{"formula": "orthorhombic TmCoSi2", "sg": "Cmcm, #63", "xc": "r2SCAN", "shear modulus [GPa]": 64, "Young's modulus [GPa]": 167}